First-principles data

TaNb3Se2 (P4mm, no. 99) | rVV10 | unit cell volume: 118.7 Å³ | number of formula units Z: 1